DFT results

formula & system & functional & cubic force at classical thermal amplitudes (% of harmonic) & tunnelling contribution as a percentage of thermal conductivity \\
\hline
distorted inverse spinel LiCuVO$_4$ & T/K = 300 & r2SCAN & 17 & 11 \\